DFT results

Within r2SCAN, C15 TiCo2 is found to have a stiffness coefficient c11 of 250 GPa, a stiffness coefficient c12 of 142 GPa and a stiffness coefficient c44 of 103 GPa.
cubic MgIr2Ga in Fm-3m, No. 225 was studied in r2SCAN, where its stiffness coefficient c11 equals 337 GPa, its stiffness coefficient c12 equals 146 GPa and its stiffness coefficient c44 equals 120 GPa.
orthorhombic Sc2Mg5In in Amm2, No. 38 was studied in r2SCAN, where its stiffness coefficient c44 equals 16.2 GPa, its stiffness coefficient c55 equals 30.3 GPa and its stiffness coefficient c66 equals 21.0 GPa.
monoclinic Cu2HfTe2Se in C2/m, No. 12 was studied in r2SCAN, where its stiffness coefficient c46 equals 0.5 GPa.
rhombohedral CaZrN2 in R-3m, No. 166 was studied in r2SCAN, where its stiffness coefficient c11 equals 381 GPa, its stiffness coefficient c12 equals 89.1 GPa, its stiffness coefficient c13 equals 72.2 GPa, its stiffness coefficient c33 equals 350 GPa, its stiffness coefficient c44 equals 117 GPa and its stiffness coefficient c14 equals 1.6 GPa.
Within r2SCAN, CaLa6Mg2 in C2/m is found to have a stiffness coefficient c46 of -0.6 GPa.
Within r2SCAN, monoclinic SiO2 in Cc, No. 9 is found to have a stiffness coefficient c46 of 8.0 GPa.
Within r2SCAN, monoclinic Zr2Ni6Si in C2/m, No. 12 is found to have a stiffness coefficient c46 of 17.5 GPa.
Within r2SCAN, monoclinic LaFeN3 in C2/m, No. 12 is found to have a stiffness coefficient c11 of 140 GPa, a stiffness coefficient c12 of 50.6 GPa, a stiffness coefficient c13 of 41.7 GPa, a stiffness coefficient c22 of 108 GPa, a stiffness coefficient c23 of 74.3 GPa and a stiffness coefficient c33 of 217 GPa.
Within r2SCAN, YAg in Cmcm (remark: elastically unstable) is found to have a stiffness coefficient c11 of 74.3 GPa, a stiffness coefficient c12 of 58.4 GPa, a stiffness coefficient c13 of 51.8 GPa, a stiffness coefficient c22 of 98.0 GPa, a stiffness coefficient c23 of 61.6 GPa and a stiffness coefficient c33 of 102 GPa.
orthorhombic Ba4Hf3TiO12 in Amm2, No. 38 was studied in r2SCAN, where its stiffness coefficient c11 equals 324 GPa, its stiffness coefficient c12 equals 89.8 GPa, its stiffness coefficient c13 equals 90.3 GPa, its stiffness coefficient c22 equals 289 GPa, its stiffness coefficient c23 equals 86.5 GPa and its stiffness coefficient c33 equals 278 GPa.
triclinic C24H30Dy2O18P6 in P-1, No. 2 was studied in r2SCAN+rVV10, where its stiffness coefficient c11 equals 28.9 GPa, its stiffness coefficient c12 equals 13.0 GPa, its stiffness coefficient c13 equals 9.0 GPa, its stiffness coefficient c22 equals 30.6 GPa, its stiffness coefficient c23 equals 13.9 GPa and its stiffness coefficient c33 equals 48.3 GPa.